DFT results

| Formula | Space group | System | Functional | Remark | Result |
|---|---|---|---|---|---|
| RuO3 (ruthenium trioxide) | R-3c | - | r²SCAN | - | cell volume per atom 11 A^3/atom |
| Zn7Fe22O40 | Cm | - | r2SCAN+U | - | net magnetization 0.0 Bohr magnetons per atom |
| CaLa2CrO6 | P-1 | - | r2SCAN+U shifted to the HSE06 gap | - | n∞ 2.13; high-frequency dielectric constant 4.54; n at 589 nm 2.20; Δn(λ → ∞) 0.130; birefringence (λ = 589 nm) 0.168; direct optical absorption onset E_onset at 1 μm⁻¹ 2.94 eV |
| Sc6NiTe2 | P-62m | - | r²SCAN | the magnetic order is undecided | net magnetization 0.1 Bohr magnetons per atom |
| CaMg2Br6 | C2/m | - | HSE06 | - | calculated band-gap energy 5.4 eV |
| OsIrSiP3 | Pm | - | r²SCAN | - | crystallographic density Dx 9.28 g/cm3; energy above the convex hull of competing phases 105 meV per atom; cohesive energy Ec 5.59 eV per atom |
| MoPdS4 | P21/c | - | SevenNet-0 (machine-learned potential) | - | K0 91 GPa |
| ordered Hg0.5Cd0.5O | C2/m | substitutional Cl on the O site (ClO) | HSE06 | The perfect crystal gains by a distortion that a defect or a carrier set off in another calculation, so it is probably unstable at 0 K, and these numbers are for the undistorted form | (+/0) defect level above the top of the valence band 1.91 eV; (+/0) defect level below the bottom of the conduction band 0.07 eV |
| cubic indium(III) oxide | - | substitutional Ru on the In site (RuIn), site 8a at 0 0 0 | HSE06 | - | luminescence band width at 300 K for capture of an electron by the defect with charge +2 0.54 eV |
| Sc2SbS | R3m | - | r²SCAN | - | modulus of rigidity (G) 49.7 GPa; elastic modulus 124 GPa; Poisson's ratio (μ) 0.24; crystallographic density Dx 4.73 g/cm3; K 79.5 GPa; universal anisotropy index A^U 0.19 |
| MgSc2HfN4 | P2/m | +1% uniaxial strain along [100] | HSE06 | - | calculated Eg (direct) 0.720 eV |
| BaNi2Co2O8 | P2/m | - | r2SCAN+U+rVV10 | - | cell volume per atom 13 A^3/atom |
| HfRhP | F-43m | - | r²SCAN | - | hole conductivity effective mass (directional harmonic mean) 0.292 mₑ |
| F-43m ZnS(110)/Fd-3m MgSc2S4(110) heterojunction | - | - | r2SCAN+rVV10 with HSE06 band edges | - | valence band offset (ZnS relative to MgSc2S4) 0.466 eV; conduction band offset (ZnS relative to MgSc2S4) 1.26 eV |
| ordered Ga0.75Al0.25Sb | P-43m | Al on the Ga site (AlGa), in the growth that favours it most | r2SCAN+rVV10 with HSE06 band edges | - | defect formation energy at the valence band maximum (q = 0) 0.04 eV |
| SrTlO2Br | P21/m | (010) surface, 8.7 Å film | optPBE-vdW | doubtful: it includes the strain energy of another functional's geometry | E_surf 0.5 J m⁻² |